Compound & Space group & Case & Theory & Total spin moment m$_s$ of the cell [μB] & Highest spin moment of any atom [μB] \\
\hline
ordered In$_{0.2}$Al$_{0.8}$P$_{0.8}$Sb$_{0.2}$ & #160 & neutral antimony monovacancy, supercell of 40 atoms & r2SCAN+D3(BJ)-ATM & 1 & 0.188 \\